DFT results

At the r²SCAN+U level, O$_{8}$Sr$_{2}$V$_{3}$ (space group C2/m, #12) shows an energy above hull of 71 meV/atom and a density of 4.46 g/cm³.
According to r²SCAN+U, Na$_{2}$O$_{6}$PuSc (space group R-3, #148) has an energy above hull of 50 meV/atom and a density of 5.64 g/cm³.
At the r²SCAN+U level, Ra2LaCu2TaO8 (space group P4/mmm) shows an energy above hull of 0.0 meV/atom, a density of 8.64 g/cm³ and a formation energy with spin-orbit coupling of -2.667 eV/atom.
At the r²SCAN level, CuGa$_{2}$LiS$_{4}$ (space group I-4, #82) shows an energy above hull of 4 meV/atom, a cohesive energy of 3.82 eV/atom and a density of 3.67 g/cm³.
According to r²SCAN+rVV10, Cs2Cu2ZrTe4 (space group C222) has an energy above hull of 0.0 meV/atom, a cohesive energy of 3.78 eV/atom, a density of 5.55 g/cm³ and a formation energy with spin-orbit coupling of -0.903 eV/atom.
At the r²SCAN+rVV10 level, C16H8MnN10O4 (space group P21/c) shows an energy above hull of 382 meV/atom, a cohesive energy of 5.28 eV/atom and a density of 1.60 g/cm³.
According to r²SCAN, PtSbSi (space group P2$_{1}$/c, #14) has an energy above hull of 9 meV/atom, a cohesive energy of 4.81 eV/atom, a density of 9.68 g/cm³ and a formation energy with spin-orbit coupling of -0.499 eV/atom.
According to r²SCAN+U+rVV10, Br$_{4}$Rb$_{2}$V (space group I4/mmm, #139) has an energy above hull of 27 meV/atom and a density of 3.88 g/cm³.
At the r²SCAN+U level, Ca4FeGa3O10 (space group P21/c) shows an energy above hull of 8 meV/atom and a density of 4.42 g/cm³.
According to r²SCAN, NbO$_{9}$RbTi$_{3}$ (space group Pmn2$_{1}$, #31) has an energy above hull of 0.0 meV/atom, a cohesive energy of 6.47 eV/atom and a density of 4.24 g/cm³.
According to r²SCAN, F$_{6}$KPbRb (space group P-31c, #163) has an energy above hull of 28 meV/atom, a cohesive energy of 3.68 eV/atom, a density of 3.90 g/cm³ and a formation energy with spin-orbit coupling of -2.568 eV/atom.
At the r²SCAN level, Ca6Tc3O14 (space group P3) shows an energy above hull of 62 meV/atom, a cohesive energy of 5.57 eV/atom and a density of 4.10 g/cm³.
At the r²SCAN+rVV10 level, Cl$_{2}$SiY$_{2}$ (space group R-3m, #166) shows an energy above hull of 0.0 meV/atom, a cohesive energy of 5.09 eV/atom and a density of 3.52 g/cm³.
According to r²SCAN, Ca2CeH8 (space group #71) has an energy above hull of 39 meV/atom, a cohesive energy of 3.00 eV/atom and a density of 3.39 g/cm³.
According to r²SCAN, NO$_{2}$SrU (space group I4/mcm, #140) has an energy above hull of 0.0 meV/atom, a cohesive energy of 6.41 eV/atom, a density of 7.97 g/cm³ and a formation energy with spin-orbit coupling of -2.884 eV/atom.
According to r²SCAN, O$_{9}$Se$_{3}$Y (space group Cc, #9) has an energy above hull of 127 meV/atom, a cohesive energy of 4.11 eV/atom and a density of 3.36 g/cm³.
According to r²SCAN, AgCa$_{2}$F$_{6}$ (space group P4$_{2}$/mnm, #136) has an energy above hull of 102 meV/atom, a cohesive energy of 4.55 eV/atom and a density of 3.62 g/cm³.
According to r²SCAN, AmCa$_{2}$O$_{6}$Sb (space group Pc, #7) has an energy above hull of 0.0 meV/atom, a cohesive energy of 5.37 eV/atom, a density of 6.71 g/cm³ and a formation energy with spin-orbit coupling of -2.776 eV/atom.
At the r²SCAN level, O$_{4}$SSr (space group Cmcm, #63) shows an energy above hull of 9 meV/atom, a cohesive energy of 5.10 eV/atom and a density of 3.50 g/cm³. In the lab, O4SSr (phase not stated) shows a density of 3.96 g/cm³ (orthorhombic).
According to r²SCAN+rVV10, C$_{15}$H$_{16}$ClN$_{3}$O$_{4}$ (space group P-1, #2) has an energy above hull of 416 meV/atom, a cohesive energy of 4.70 eV/atom and a density of 1.52 g/cm³.
At the r²SCAN+rVV10 level, Li2InGaTe4 (space group I-4) shows an energy above hull of 1 meV/atom, a cohesive energy of 3.10 eV/atom, a density of 4.74 g/cm³ and a formation energy with spin-orbit coupling of -0.724 eV/atom.
According to r²SCAN+U, Cs$_{3}$F$_{7}$Mo (space group P4/mbm, #127) has an energy above hull of 1 meV/atom and a density of 4.52 g/cm³.
At the r²SCAN level, Na$_{2}$O$_{5}$SiZr (space group P2$_{1}$/c, #14) shows an energy above hull of 0.0 meV/atom, a cohesive energy of 5.93 eV/atom and a density of 3.61 g/cm³. Measurements on Na2O5SiZr (orthorhombic) find a density of 3.605 g/cm³.
At the r²SCAN+rVV10 level, Hg2PaF7 (space group Cc) shows an energy above hull of 0.0 meV/atom, a cohesive energy of 4.44 eV/atom, a density of 8.19 g/cm³ and a formation energy with spin-orbit coupling of -2.991 eV/atom.
At the r²SCAN level, AgCuVO4 (space group Pnma) shows an energy above hull of 11 meV/atom, a cohesive energy of 4.79 eV/atom and a density of 5.70 g/cm³.
At the r²SCAN+rVV10 level, ClGaO$_{2}$Sn (space group P2$_{1}$/m, #11) shows an energy above hull of 91 meV/atom, a cohesive energy of 4.34 eV/atom, a density of 4.26 g/cm³ and a formation energy with spin-orbit coupling of -1.636 eV/atom.
At the r²SCAN+rVV10 level, CdIn$_{2}$S$_{2}$Se$_{2}$ (space group C2, #5) shows an energy above hull of 32 meV/atom, a cohesive energy of 3.33 eV/atom and a density of 4.95 g/cm³.
At the r²SCAN level, BS$_{4}$SrY (space group P2$_{1}$/m, #11) shows an energy above hull of 35 meV/atom, a cohesive energy of 5.16 eV/atom and a density of 3.57 g/cm³.
At the r²SCAN+U level, Cs$_{2}$F$_{6}$NaNi (space group C2/m, #12) shows an energy above hull of 0.0 meV/atom and a density of 4.61 g/cm³.
At the r²SCAN level, BaF$_{6}$Te (space group P2$_{1}$/c, #14) shows an energy above hull of 0.0 meV/atom, a cohesive energy of 4.22 eV/atom, a density of 4.98 g/cm³ and a formation energy with spin-orbit coupling of -3.013 eV/atom.
At the r²SCAN+rVV10 level, C$_{10}$H$_{18}$CoN$_{2}$O$_{8}$ (space group P2$_{1}$/c, #14) shows an energy above hull of 185 meV/atom, a cohesive energy of 4.53 eV/atom and a density of 1.68 g/cm³.
According to r²SCAN+rVV10, ClF$_{3}$Rb$_{4}$ (space group Cmmm, #65) has an energy above hull of 52 meV/atom, a cohesive energy of 3.62 eV/atom and a density of 3.60 g/cm³.